Simulation summary

With HSE06 hybrid DFT, we obtain for the (011) surface of CuMnCrO4 (Imma) (ending in Cu over 3 O, from the bulk band edges) a surface ionisation energy of 6.98 eV.
Calculations on Ti2NiSb2 (P63/mmc) with r2SCAN meta-GGA yield a mean Bader basin volume V_Bader of Ti of 11.8 Å^3, a mean Bader basin volume V_Bader of Ni of 14.0 Å^3 and a mean Bader basin volume V_Bader of Sb of 27.2 Å^3.
Calculations on Al2MnO4 spinel (#227) with r2SCAN meta-GGA yield a phonon mean free path at which the normalized cumulative κL reaches 0.5 (BTE with r2SCAN, T = 300 K) of 47.4 nm and a 4-phonon to total scattering rate ratio for heat-carrying modes (phonon BTE, r2SCAN, 300 K) of 3.0 %.
Calculations on NbBiEu2O6 (#12) with r2SCAN meta-GGA yield an average Eu Bader charge of 1.66 e, an average Bi Bader charge of 1.88 e, an average Nb Bader charge of 2.78 e and an average O Bader charge of -1.33 e.
With r2SCAN meta-GGA, we obtain for AlCu5 (#38) a N(EF) of 0.26 per eV per atom.
Calculations on Pd2Y2Ca (#127) with r2SCAN meta-GGA yield a theoretical Eg of 0.00 eV.
Calculations on ScB12 (I-42m) with r2SCAN meta-GGA yield a formation energy with respect to competing phases of -20 meV per atom and a density of states at the Fermi energy of 0.09 per eV per atom.
With r2SCAN meta-GGA, we obtain for Ca2Cu4AgGa3 (P-4m2) a main component Vzz of the EFG tensor at Ca of 0.57 ×10²¹ V/m², a ηQ(Ca) of 0.31, a Ca quadrupolar coupling magnitude of 0.567 MHz, a Ca NQR frequency ν_NQR (highest line) of 0.120 MHz, a main component Vzz of the EFG tensor at Ag of 3.50 ×10²¹ V/m² and a ηQ(Ag) of 0.00.
Calculations on ordered KVBr2.5Cl0.5 (#38) (lattice parameters set to Rb2V2Br5Cl values) with PET-OMat-S (machine-learned potential) yield a lowest optical phonon frequency at Γ (imaginary shown as negative) of -34.20 cm-1.
Calculations on Mo3ThK2O12 (#15) with r2SCAN meta-GGA yield an electron effective mass along the c axis of 2.4 m0 and an effective mass of electrons normal to the (100) plane of 38 m0.
With r2SCAN meta-GGA, we obtain for ordered Cd0.4Zn0.6S0.4Te0.6 (#160) (ε_biax = +2.4% in the (0001) plane, all other strains zero) a lowest optical phonon frequency at Γ (imaginary shown as negative) of 26.56 cm-1.
Calculations on Ba3TeSe2 (P-3m1) with r2SCAN+rVV10 yield a ΔE(VB1–VB2) of 0.00 eV.
Calculations on GeSbTe3 (#148) with r2SCAN + SOC (remark: The undoped crystal's own electrons and holes change the coefficient by 10 μV/K or more up to 10¹⁸ per cm³ at 300 K, up to 10¹⁹ at 600 K and up to 10²⁰ at 900 K, and the second set's often at heavier doping and lower temperature too. Those values, of which some even have their sign reversed, hang on the gap, and on giving electrons and holes the same relaxation time. r2SCAN usually makes a gap too narrow. HSE06 gives these bands a gap of 0.34 eV) yield an a-axis electrical conductivity per relaxation time σ/τ of the undoped material at 300 K of 0.021 ×10¹⁸ per Ω m s, an a-axis electrical conductivity per relaxation time σ/τ of the undoped material at 600 K of 0.50 ×10¹⁸ per Ω m s, an a-axis electrical conductivity per relaxation time σ/τ of the undoped material at 900 K of 1.9 ×10¹⁸ per Ω m s, a σc/τ (undoped, 300 K) of 0.011 ×10¹⁸ per Ω m s, a σc/τ (undoped, 600 K) of 0.22 ×10¹⁸ per Ω m s and a σc/τ (undoped, 900 K) of 0.92 ×10¹⁸ per Ω m s.
Calculations on WZnN2 (#186) with HSE06 + SOC yield an intrinsic Seebeck coefficient at 300 K of -108 μV/K, an intrinsic Seebeck coefficient at 600 K of -99 μV/K and an intrinsic Seebeck coefficient at 900 K of -94 μV/K.
With PBEsol on HSE06 bands + SOC, we obtain for electrons in layered hexagonal MoMgN2 a highest phonon energy ħω_max of 96 meV.
With HSE06 hybrid DFT, we obtain for a (101)-oriented Sb2F7 surface (#11) (F-terminated, with 3 F beneath, from the bulk band edges) a surface ionisation energy of 9.05 eV.